IrCoCa₃O₆ in #15; r2SCAN+U; mean onsite force constant of the calcium atoms 114 N/m; mean onsite force constant of the cobalt atoms 133 N/m; mean onsite force constant of the iridium atoms 679 N/m; mean onsite force constant of the oxygen atoms 175 N/m
CaYBiSe4 in P2/m; r2SCAN+rVV10; mean onsite force constant of the calcium atoms 70 N/m; mean onsite force constant of the yttrium atoms 111 N/m; mean onsite force constant of the bismuth atoms 103 N/m; mean onsite force constant of the selenium atoms 85 N/m
Pd7Ga3 in C2/m; r²SCAN; mean onsite force constant of the palladium atoms 128 N/m; mean onsite force constant of the gallium atoms 114 N/m
Y4ZrN5 in I4/m; r²SCAN; mean onsite force constant of the yttrium atoms 219 N/m; mean onsite force constant of the zirconium atoms 198 N/m; mean onsite force constant of the nitrogen atoms 155 N/m
V₂GeC MAX phase; r²SCAN; mean onsite force constant of the vanadium atoms 245 N/m; mean onsite force constant of the germanium atoms 143 N/m; mean onsite force constant of the carbon atoms 270 N/m
VMgF₄ in #65; r2SCAN+U; mean onsite force constant of the magnesium atoms 189 N/m; mean onsite force constant of the vanadium atoms 262 N/m; mean onsite force constant of the fluorine atoms 126 N/m
ScAuSrS₃ in #11; r²SCAN; mean onsite force constant of the strontium atoms 71 N/m; mean onsite force constant of the gold atoms 160 N/m; mean onsite force constant of the scandium atoms 117 N/m; mean onsite force constant of the sulfur atoms 105 N/m
ScCuS₂ in #156; r²SCAN; mean onsite force constant of the copper atoms 64 N/m; mean onsite force constant of the scandium atoms 123 N/m; mean onsite force constant of the sulfur atoms 139 N/m
Al₂Zn₃Se₆ in #146; r²SCAN; mean onsite force constant of the zinc atoms 100 N/m; mean onsite force constant of the aluminum atoms 167 N/m; mean onsite force constant of the selenium atoms 137 N/m
CuAlSiSe4 in I-4; r²SCAN; mean onsite force constant of the copper atoms 61 N/m; mean onsite force constant of the aluminum atoms 167 N/m; mean onsite force constant of the silicon atoms 238 N/m; mean onsite force constant of the selenium atoms 146 N/m
wurtzite MgO in P63mc; r²SCAN; mean onsite force constant of the magnesium atoms 220 N/m; mean onsite force constant of the oxygen atoms 214 N/m
RhCrGeO₆ in #102; r2SCAN+U; mean onsite force constant of the chromium atoms 371 N/m; mean onsite force constant of the rhodium atoms 608 N/m; mean onsite force constant of the germanium atoms 323 N/m; mean onsite force constant of the oxygen atoms 262 N/m
Cs2CrF6 in Fm-3m; r2SCAN+U; mean onsite force constant of the cesium atoms 32 N/m; mean onsite force constant of the chromium atoms 607 N/m; mean onsite force constant of the fluorine atoms 118 N/m
ordered Cd₀.₇₅Zn₀.₂₅O in #31; r²SCAN; mean onsite force constant of the cadmium atoms 146 N/m; mean onsite force constant of the zinc atoms 168 N/m; mean onsite force constant of the oxygen atoms 164 N/m
TiZnN₂ in #122; r²SCAN; mean onsite force constant of the zinc atoms 136 N/m; mean onsite force constant of the titanium atoms 413 N/m; mean onsite force constant of the nitrogen atoms 252 N/m
Ta₃S₂ in #39; r²SCAN; mean onsite force constant of the tantalum atoms 269 N/m; mean onsite force constant of the sulfur atoms 197 N/m
Ir₇Sc₄Si₆ in #229; r²SCAN; mean onsite force constant of the scandium atoms 116 N/m; mean onsite force constant of the iridium atoms 243 N/m; mean onsite force constant of the silicon atoms 190 N/m
InZr₂N MAX phase; r²SCAN; mean onsite force constant of the zirconium atoms 211 N/m; mean onsite force constant of the indium atoms 88 N/m; mean onsite force constant of the nitrogen atoms 181 N/m
SnCrAlO₆ in #102; r2SCAN+U; mean onsite force constant of the aluminum atoms 249 N/m; mean onsite force constant of the chromium atoms 383 N/m; mean onsite force constant of the tin atoms 387 N/m; mean onsite force constant of the oxygen atoms 238 N/m
BiIn₂As in #122; r2SCAN+rVV10; mean onsite force constant of the indium atoms 111 N/m; mean onsite force constant of the bismuth atoms 122 N/m; mean onsite force constant of the arsenic atoms 136 N/m
Fe₂Cs₃Br₉ in #194; r2SCAN+U+rVV10; mean onsite force constant of the cesium atoms 24 N/m; mean onsite force constant of the iron atoms 119 N/m; mean onsite force constant of the bromine atoms 58 N/m
BiAgO₂ in #11; r2SCAN+rVV10; mean onsite force constant of the silver atoms 150 N/m; mean onsite force constant of the bismuth atoms 199 N/m; mean onsite force constant of the oxygen atoms 152 N/m
In₂Se₂S in #109; r2SCAN+rVV10; mean onsite force constant of the indium atoms 153 N/m; mean onsite force constant of the selenium atoms 120 N/m; mean onsite force constant of the sulfur atoms 112 N/m
Ba₃P₂Se₄O₄ in #2; r²SCAN; mean onsite force constant of the barium atoms 73 N/m; mean onsite force constant of the phosphorus atoms 642 N/m; mean onsite force constant of the oxygen atoms 300 N/m; mean onsite force constant of the selenium atoms 109 N/m